First-principles data

Compound	Symmetry	System	Theory	Remark	Result
La2Mg3N4	P21/m	-	DFT-r2SCAN	-	heat of formation -1.11 eV per atom
Bi2GaO5	C2/c	(100) surface, ending in half a plane of O over Bi	DFT-r2SCAN	-	work function Φ 5.15 eV
Fe1 Ge2 Sc2	C2/m, No. 12	-	DFT-r2SCAN	-	average volume of scandium atoms by Bader partitioning 11.9 Å3; average volume of iron atoms by Bader partitioning 15.9 Å3; average volume of germanium atoms by Bader partitioning 23.8 Å3
Cl8 K2 Np1 Pb1	P2/m, No. 10	-	r²SCAN+rVV10	-	Np-projected spin moment magnitude from a calculation with spin-orbit coupling 2.77 μ_B; net spin magnetisation including spin-orbit coupling 2.88 μB per formula unit
AuCu3-type LaBi3	-	-	r²SCAN+rVV10	-	real permittivity ε′ at 633 nm -18; imaginary part of the dielectric function at 633 nm 28
Ge3 Si1 Ti4	Cm, No. 8	-	PET-MAD-S 1.6 (machine-learned potential)	-	shear modulus (VRH average) 70.46 GPa; E_VRH 178.1 GPa; highest Γ-point phonon frequency of the simulation cell 361.2 cm^-1; ΔE_mix vs. Cmcm TiSi and Cmcm TiGe 10.12 meV/atom; polycrystalline Poisson's ratio ν (Hill average) 0.264; polycrystalline longitudinal sound velocity 6.169 km/s
Bi1 Ga1 In2 S6	P2_1/m, No. 11	In on the Bi site (InBi), in the growth environment that most promotes this defect	r²SCAN+rVV10 with HSE06 band edges	further charges may be stable	formation energy in the 0 charge state with the Fermi level at the valence band maximum 0.74 eV; formation energy in the -1 charge state with the Fermi level at the valence band maximum 2.72 eV; formation energy in the -2 charge state with the Fermi level at the valence band maximum 4.97 eV
Fr3 H7 Os1	Fmm2, No. 42	-	DFT-r2SCAN	-	heat of formation -0.28 eV per atom
potassium tetrabromoplatinate(II)	P4/mmm, No. 123	-	r²SCAN+rVV10	-	B0 15 GPa
Cd3 Li1 O4 Rb1	Cm, No. 8	-	r²SCAN shifted to the HSE06 gap	-	long-wavelength refractive index 2.01; optical dielectric constant 4.05; real refractive index (589 nm) 2.29; Δn(λ → ∞) 0.039; optical anisotropy Δn (589 nm) 0.132; direct-transition absorption onset at α = 1 × 10⁴ cm⁻¹ 2.12 eV
Al6 Hf1 Ti1	P4/mmm, No. 123	-	DFT-r2SCAN	-	N_5d(EF) of Hf in states/(eV·Hf atom) 0.71; N_3d(EF) of Ti in states/(eV·Ti atom) 1.33; N_3p(EF) of Al in states/(eV·Al atom) 0.17
Al12 Mn1	Im-3, No. 204	Nb substituting for Mn (NbMn), substitution level 1/4	r²SCAN-L	-	average DOS within approximately ±0.4 eV of the Fermi level 0.334 states/eV per atom